First-principles data

Eu2Sr2Te3 (space group R-3m, #166) by r²SCAN+rVV10 -> D_calc 5.33 g/cm³, energy relative to the most stable decomposition products 79 meV per atom, cohesive energy per atom 3.96 eV/atom, Fermi-level density of states 0.40 per eV per atom
Ti8O13 (space group R-3) by r²SCAN -> D_calc 4.08 g/cm³, energy relative to the most stable decomposition products 28 meV per atom, cohesive energy per atom 6.72 eV/atom
amorphous Si0.56Mg0.44O1.56 by r²SCAN+rVV10 (remark: a learned potential made the glass) -> material density 2.72 g/cm³
Au2GeO3 (space group P2_12_12_1, #19) by r²SCAN -> D_calc 9.77 g/cm³, energy relative to the most stable decomposition products 237 meV per atom, cohesive energy per atom 3.88 eV/atom